DFT results

| compound | space group | theory | result |
|---|---|---|---|
| GeBiSbS4 | I-4m2 | WC | unit-cell volume (Z = 2) 332.8 Å³; volume per atom 23.77 Å³ |
| 1T-PdTe$_2$ | - | PBE | unit-cell volume 76.00 Å³; number of formula units Z 1 |
| Cs$_2$TiOF$_4$ | P4mm | r2SCAN | unit-cell volume 174.1 Å³; number of atoms in the cell 8 |
| Y$_2$NiPd$_3$Al$_4$ | P$\bar{4}$m2 | r2SCAN | unit-cell volume 179.5 Å³; number of atoms in the cell 10; volume per atom 17.95 Å³ |
| Pd$_7$SnSi$_2$ | I4/mmm | r2SCAN | unit-cell volume 311.0 Å³; number of atoms in the cell 20 |
| Zn4Se2TeS | Amm2 | Stillinger-Weber (force field) | unit-cell volume 377.5 Å³; number of atoms in the cell 16 |
| Mg2Zn2Se3Te | Cm | MACE-MPA-0 (machine-learned potential) | unit-cell volume 431.7 Å³; number of formula units Z 2; volume per atom 26.98 Å³ |
| Li$_2$Mn$_4$CdP$_4$ | Pmm2 | r2SCAN | unit-cell volume (Z = 1) 204.2 Å³ |
| Ag3Ga8 | Pm-3m | r2SCAN | unit-cell volume (Z = 1) 210.4 Å³; volume per atom 19.13 Å³ |
| Sr2Au | Pnnm | MACE-MPA-0 (machine-learned potential) | unit-cell volume (6 atoms) 252.2 Å³; volume per atom 42.03 Å³ |
| Ra$_2$BaWO$_6$ | C2/m | r2SCAN | unit-cell volume (20 atoms) 350.8 Å³; volume per atom 17.54 Å³ |
| Lu$_2$InSi$_2$ | Pbam | r2SCAN | unit-cell volume 409.6 Å³; number of formula units Z 4 |